{"formula": "Au(111) on MgAl2O4(001) (spinel structure)", "xc": "r2SCAN+rVV10 with HSE06 band edges", "electron barrier [eV]": 3.93}